We ran SCAN on VSe₄ (P4/mcc) (remark: doubtful: it includes the strain energy of another functional's geometry) and found that its formation energy is -0.40 eV/atom.
When SrNi₂Fe₂O₇ (I4/mmm) is calculated with r²SCAN+U, the states at the Fermi level is 0.19 per eV per atom.
When Al₂BP₃ (P3m1) (at a pressure of 1.5 GPa) is calculated with PBEsol, the lowest optical phonon at the zone centre (negative if imaginary) is 84.93 cm⁻¹, the mean lattice thermal conductivity at 300 K is 32.03 W/(m K), the lattice thermal conductivity across the c axis at 300 K is 33.02 W/(m K), the lattice thermal conductivity along the c axis at 300 K is 30.04 W/(m K) and the mean lattice thermal conductivity at 300 K with a single isotope of each element is 32.18 W/(m K).
We ran PBEsol on Ti2Pd2Au (Cmcm) and found that its shear modulus is 59 GPa and its Young's modulus is 160 GPa.